First-principles data

Ba3TeO6 (space group P-1); DFT (r2SCAN); magnetic moment: 0.00 μB per formula unit
KC9 (space group P-62m); DFT (r2SCAN); magnetic moment: 0.00 μB per formula unit